Formula & Space group & Theory & Result \\
\hline
rhombohedral Ba$_{2}$SrB$_{6}$O$_{12}$ & R-3c, rhombohedral & r2SCAN & nearest neighbours (B–O) 1.32 Å; nearest neighbours (Sr–O) 2.51 Å; nearest neighbours (Ba–O) 2.78 Å \\
orthorhombic La$_{8}$PdIn$_{2}$ intermetallic & Immm, orthorhombic & r2SCAN & nearest neighbours (La–Pd) 2.94 Å; nearest neighbours (La–La) 3.32 Å; nearest neighbours (La–In) 3.42 Å \\
monoclinic Na$_{3}$Fe$_{5}$O$_{9}$ (sodium iron oxide) & C2/c, monoclinic & r2SCAN+U & nearest neighbours (Fe–O) 1.85 Å; nearest neighbours (Na–O) 2.26 Å \\
orthorhombic Y$_{3}$Ga$_{2}$Sn$_{3}$ intermetallic & Cmcm, orthorhombic & r2SCAN & nearest neighbours (Ga–Sn) 2.88 Å; nearest neighbours (Sn–Sn) 2.90 Å; nearest neighbours (Y–Ga) 2.91 Å; nearest neighbours (Y–Sn) 3.05 Å \\
Nd(BF4)3 & P63/m & r2SCAN & nearest neighbours (B–F) 1.33 Å; nearest neighbours (Nd–F) 2.40 Å \\
rhombohedral Cr$_{3}$RhS$_{6}$ (chromium rhodium sulfide) & R-3, rhombohedral & r2SCAN & nearest neighbours (Cr–S) 2.36 Å; nearest neighbours (Rh–S) 2.39 Å \\
monoclinic Se$_{2}$S & C2, monoclinic & r2SCAN+rVV10 & nearest neighbours (Se–S) 2.24 Å \\
Tm6Zn23 & Fm-3m & r2SCAN & nearest neighbours (Zn–Zn) 2.54 Å; nearest neighbours (Tm–Zn) 3.04 Å \\
monoclinic C$_{20}$H$_{28}$MgNa$_{2}$O$_{26}$ & C2/m, monoclinic & r2SCAN+rVV10 & nearest neighbours (H–O) 0.97 Å; nearest neighbours (H–C) 1.08 Å; nearest neighbours (C–O) 1.22 Å; nearest neighbours (C–C) 1.39 Å; nearest neighbours (Mg–O) 2.03 Å; nearest neighbours (Na–O) 2.28 Å \\
rhombohedral Sc$_{4}$Ni$_{2}$RhZn intermetallic & R-3m, rhombohedral & r2SCAN & nearest neighbours (Sc–Rh) 2.73 Å; nearest neighbours (Sc–Ni) 2.74 Å; nearest neighbours (Sc–Zn) 2.80 Å \\
rhombohedral AgAu$_{4}$Zn$_{10}$ intermetallic & R-3m, rhombohedral & r2SCAN & nearest neighbours (Au–Zn) 2.60 Å; nearest neighbours (Ag–Zn) 2.61 Å \\
Tl2PbIn2I6 & C2/m & r2SCAN+rVV10 & nearest neighbours (Pb–I) 3.23 Å; nearest neighbours (In–I) 3.42 Å; nearest neighbours (Tl–I) 3.43 Å \\